- WTi (I4/mmm, no. 139): r²SCAN plasma energy 4.85 eV, square root of the mean-square Fermi velocity 3.32 ×10⁵ m/s, resistivity–mean free path product (ρλ) 7.38 ×10⁻¹⁶ Ω m², ω_p,min 3.69 eV, ω_p,max 5.34 eV, resistivity–mean free path product along the best axis 6.17 ×10⁻¹⁶ Ω m²
- Sc2CoAuC (P4/mmm): r²SCAN Sc 3d projected DOS at the Fermi level (states/eV per Sc atom) 0.43, Co 3d projected DOS at the Fermi level (states/eV per Co atom) 0.58, Au 5d projected DOS at the Fermi level (states/eV per Au atom) 0.066, C 2p projected DOS at the Fermi level (states/eV per C atom) 0.12
- TiMgCu2S4 (I-42m, no. 121), Ni atom occupying a Mg lattice site, at the allowed chemical potentials that minimize its formation energy: r2SCAN with HSE06 band edges charge-state 0 formation energy (E_F at the VB maximum) 0.44 eV, charge-state -1 formation energy (E_F at the VB maximum) 1.70 eV, charge-state -2 formation energy (E_F at the VB maximum) 3.86 eV
- Cr3Cu3Li4Sb2O16 (Cm, no. 8): r2SCAN+U number of 5p electrons per antimony atom in filled states 1.1, occupied Sb 5p band centre relative to E_F -5.80 eV, number of 2p electrons per oxygen atom in filled states 5.1, occupied O 2p band centre relative to E_F -3.69 eV